Rb2CaCdP2 (Ibam) by r2SCAN+rVV10 -> energy above hull 0.0 meV/atom, cohesive energy 2.78 eV/atom, density 3.62 g/cm³